- TlLaSeS (R3m): r2SCAN+rVV10 unit cell volume (hexagonal axes) 363.1 Å³, number of formula units Z 3
- SiH4 (I-43m): r2SCAN+rVV10 unit cell volume (10 atoms) 127.8 Å³
- RbBrF2 (P6_3/mmc): BEEF-vdW unit cell volume 234.9 Å³, number of atoms in the cell 8, volume per atom 29.37 Å³
- CdGa2Te4 (I-42m): r2SCAN+rVV10 volume of the unit cell (Z = 2) 443.9 Å³
- AgSn (P4/mmm): PBE+D3(BJ) unit-cell volume (Z = 1) 42.51 Å³
- FePO4 (Fddd): DFT (r2SCAN) unit cell volume (96 atoms) 2225 Å³, volume per atom 23.18 Å³
- In2Ga3AlN6 (Cm): MACE-MPA-0 (machine-learned potential) unit cell volume 308.2 Å³, number of atoms in the cell 24
- Ag2SnTe3 (P-3m1): r2SCAN+rVV10 unit cell volume 182.0 Å³, number of atoms in the cell 6
- AlOBr (P21/c): r2SCAN+rVV10 conventional cell volume (12 atoms) 250.9 Å³
- Hf6CoSb2 (P-62m): DFT (r2SCAN) conventional cell volume 183.6 Å³, number of formula units Z 1
- ZnBeS2 (I-42d): DFT (r2SCAN) cell volume (Z = 4) 268.8 Å³, volume per atom 16.80 Å³
- Y2Sc2InN5 (I4/mmm): SevenNet-l3i5 (machine-learned potential) cell volume 265.6 Å³, number of formula units Z 2, volume per atom 13.28 Å³
- VAgAl2 (P4/mmm): r2SCAN+D3(BJ)-ATM unit-cell volume 59.87 Å³, number of formula units Z 1
- In4Al2P3Sb3 (P3m1): r2SCAN+D3(BJ) conventional cell volume 336.4 Å³, number of atoms in the cell 12
- Ag2Se (Pnma): DFT (r2SCAN) volume of the conventional unit cell (12 atoms) 244.8 Å³
- SnO2 (Fdd2): DFT (r2SCAN) unit cell volume 1553 Å³, number of formula units Z 24